Computed values

Task: estimate the PBE-D3 result for DMAS (dimethylaminosilane) at 350 °C.
Answer: saddle energy on oxide 0.10 eV, reaction energy on oxide -0.52 eV, log10 of the selectivity for oxide 4.17 and log10 of the exposure that coats the hole, in Pa·s 2.75